Simulation summary

C16H19BrFeO3 (space group P21) by r2SCAN+rVV10 → formation energy relative to the convex hull 242 meV atom⁻¹, crystal binding energy relative to isolated atoms 4.71 eV atom⁻¹, crystal density 1.77 g/cm3
Hg3USe2Cl6 (space group C2/m) by r2SCAN+rVV10 → magnetization 0.068 T
LuRhAl (space group Pnma) by r2SCAN → cell volume per atom 18.2 Å^3/atom
NH4K5Zn4Sn5S17 (100) surface (space group I-4m2), S termination above 2 K, Sn and ZnS5 by r2SCAN+rVV10 → isotropic surface stress f (tensile positive) 0.0 N/m
K2Sn2O3 (space group I213) by r2SCAN (remark: signs depend on the cell's orientation) → lattice contribution to the linear electro-optic coefficient r41 0.17 pm/V
Ba2ZnN2 (space group I4/mmm), N vacancy, in the growth that favours it most by r2SCAN with HSE06 band edges (remark: further charges may be stable) → formation energy at the VBM for charge state +1 -0.94 eV
BaAu6Al2Sn2 (space group P-1) by r2SCAN → calculated band gap 0.00 eV
Co3Al (space group Fm-3m) by r2SCAN → calculated band gap 0.00 eV